{"formula": "Zr3As2", "sg": "No. 62", "xc": "TASK", "N(E) within ~0.4 eV of EF [states/eV per atom]": 0.462}
{"formula": "Sr3YCoO6", "sg": "R-3c", "case": "(01-12) surface, ending in half a plane of Co over O", "xc": "r2SCAN+U", "surface energy per unit area [J m-2]": 1.83}
{"formula": "Ca4Ta6O19", "sg": "No. 197", "xc": "HSE06, of the electrons alone, at long wavelengths", "double refraction": 0.000, "refraction index": 1.949}
{"formula": "CdBe3S4", "sg": "R3m", "case": "at 0.5 GPa", "xc": "DFT (r2SCAN)", "lowest zone-centre optic mode frequency (negative when imaginary) [1/cm]": 56.98}
{"formula": "Bi2GeSe4", "sg": "No. 160", "case": "Bi vacancy (V_{Bi})", "xc": "a hydrogen-like model (on r2SCAN+rVV10's band mass)", "remark": "a hydrogen-like estimate", "HSE06 defect acceptor level above the VBM [eV]": 0.00}
{"formula": "Nb2WSeS5", "sg": "No. 8", "xc": "r2SCAN+rVV10", "Vzz(Nb) [×10²¹ V/m²]": -5.95, "Nb-site field-gradient asymmetry parameter": 0.20, "abs(CQ) for Nb [MHz]": 46.0, "highest zero-field quadrupole resonance frequency of the Nb nuclei [MHz]": 7.65, "Vzz(W) [×10²¹ V/m²]": -18.8, "W-site field-gradient asymmetry parameter": 0.11}
{"formula": "Mn21Ga2C6", "sg": "C2", "xc": "DFT (r2SCAN)", "Mn 3d partial density of states at the Fermi level per eV per Mn atom": 0.59, "Ga 4s partial density of states at the Fermi level per eV per Ga atom": 0.030, "Ga 4p partial density of states at the Fermi level per eV per Ga atom": 0.29, "C 2p partial density of states at the Fermi level per eV per C atom": 0.11}
{"formula": "C10H14N8O2", "sg": "No. 2", "xc": "r2SCAN+rVV10", "avg. Bader vol. (C) [Å3]": 8.3, "avg. Bader vol. (H) [Å3]": 3.8, "avg. Bader vol. (O) [Å3]": 17.8, "avg. Bader vol. (N) [Å3]": 14.2}